1. Sr<sub>6</sub>AgPt (R-3, rhombohedral): r2SCAN meta-GGA volume of the conventional unit cell (hexagonal axes, 24 atoms) 1087 Å³
2. CoNiCu (I4mm): DFT (PBEsol) volume of the conventional unit cell (Z = 2) 64.24 Å³
3. Y<sub>15</sub>TaSi<sub>16</sub> (Cmm2, orthorhombic): r2SCAN meta-GGA volume of the conventional unit cell 1356 Å³, number of atoms in the cell 64
4. NiPt<sub>6</sub>Si (P4/mmm, tetragonal): MACE-MPA-0 (machine-learned potential) volume of the conventional unit cell 117.3 Å³, number of formula units Z 1
5. C<sub>6</sub>H<sub>4</sub>F<sub>8</sub>N<sub>2</sub>O<sub>6</sub> (P-1, triclinic): HSE06+D3 volume of the conventional unit cell (Z = 1) 280.3 Å³
6. MgO (Cmc21): DFT-LDA volume of the conventional unit cell 91.29 Å³, number of formula units Z 4
7. PbSc<sub>2</sub>SnO<sub>6</sub> (R3, rhombohedral): B1WC volume of the conventional unit cell (hexagonal axes) 384.2 Å³, number of atoms in the cell 30
8. Ru<sub>2</sub>PdSi<sub>2</sub> (P4/mbm, tetragonal): DFT (PBEsol) volume of the conventional unit cell (10 atoms) 131.7 Å³
9. Sn<sub>3</sub>GeO<sub>8</sub> (Immm, orthorhombic): rev-vdW-DF2 volume of the conventional unit cell (24 atoms) 279.8 Å³
10. VMnSb (P-62m): r2SCAN meta-GGA volume of the conventional unit cell 169.1 Å³, number of atoms in the cell 9, volume per atom 18.79 Å³
11. PdPt<sub>2</sub>Ni<sub>3</sub>Si<sub>6</sub> (P4mm, tetragonal): SevenNet-l3i5 (machine-learned potential) volume of the conventional unit cell (Z = 1) 157.2 Å³, volume per atom 13.10 Å³
12. Co<sub>5</sub>RhPt<sub>6</sub> (Immm, orthorhombic): r2SCAN meta-GGA volume of the conventional unit cell 328.6 Å³, number of atoms in the cell 24
13. Janus SnSSe (P3m1, trigonal): SevenNet-0+D3(BJ) (machine-learned potential) volume of the conventional unit cell (Z = 1) 69.71 Å³
14. LaMnF<sub>6</sub> (P-1, triclinic): r2SCAN+U volume of the conventional unit cell 441.3 Å³, number of formula units Z 4, volume per atom 13.79 Å³
15. Au (Cmcm): DFT (PBEsol) volume of the conventional unit cell 136.2 Å³, number of atoms in the cell 8, volume per atom 17.02 Å³
16. C6H4O4N2 (P-1): r2SCAN+rVV10 volume of the conventional unit cell (16 atoms) 152.5 Å³
17. BaPb2O3 (C2/c): DFT (PBEsol) volume of the conventional unit cell 506.7 Å³, number of formula units Z 4
18. CoWO4(CO2) (Pc): r2SCAN+U volume of the conventional unit cell 879.1 Å³, number of formula units Z 8
19. tetragonal Ge₂Mn₂Y (I4/mmm): r2SCAN meta-GGA (remark: doubtful) volume of the conventional unit cell 183.6 Å³, number of atoms in the cell 10
20. Sc<sub>2</sub>W<sub>15</sub>Au<sub>3</sub> (P4/mmm, tetragonal): DFT (PBE) volume of the conventional unit cell 337.6 Å³, number of atoms in the cell 20
21. CsCl-type LaIn: DFT (PBE) volume of the conventional unit cell (Z = 1) 62.26 Å³
22. TiNbAlC (P-6m2, hexagonal): r2SCAN meta-GGA volume of the conventional unit cell 113.2 Å³, number of atoms in the cell 8
23. Ba<sub>2</sub>SrRe<sub>2</sub>O<sub>9</sub> (R-3m, rhombohedral): r2SCAN meta-GGA volume of the conventional unit cell (hexagonal axes, Z = 3) 571.6 Å³, volume per atom 13.61 Å³
24. CaMgNiH<sub>4</sub> (P2<sub>1</sub>3, cubic): r2SCAN meta-GGA volume of the conventional unit cell 300.4 Å³, number of formula units Z 4